Calculated properties

Compound; Space group; Method; Remark; Result
KCuC2 (potassium copper carbide); P4/mmm; HISS+SOC; -; conventional cell volume (4 atoms) 90.89 Å³
Sc3MnIn2 intermetallic; P4/mmm; HISS; doubtful; conventional cell volume (Z = 1) 131.2 Å³
K3NaW2O8 (potassium sodium tungsten oxide); C2/c; r2SCAN meta-GGA; -; conventional cell volume (56 atoms) 954.2 Å³
Li2MgF4; R3m; r2SCAN meta-GGA; -; "conventional cell volume (hexagonal axes, Z = 6) 418.3 Å³; volume per atom 9.960 Å³"